First-principles data

We ran r²SCAN+rVV10 on monoclinic CrTeSe4 (P2/m, No. 10) (evaluated at temperature T = 600 K) and found that its frequency below which phonons contribute 50% of κL in 100 nm grains is 57 cm-1 and its frequency below which phonons contribute 90% of κL in 100 nm grains is 116 cm-1.